DFT results

* orthorhombic antiperovskite Ba3GeO: r2SCAN+rVV10 avg. Bader charge (Ba) 1.21 e, avg. Bader charge (Ge) -2.14 e, avg. Bader charge (O) -1.48 e
* MnPd8Bi2 [Immm]: r2SCAN meta-GGA average Bader volume of Mn 11.1 Å³, average Bader volume of Pd 17.2 Å³, average Bader volume of Bi 20.7 Å³
* MoH2F8 [P21]: HSE06 hybrid DFT calculated band gap E_g 5.42 eV
* C13H11NS2 [P-1]: r2SCAN+rVV10 avg. Bader charge (N) -1.30 e, avg. Bader charge (S) 0.12 e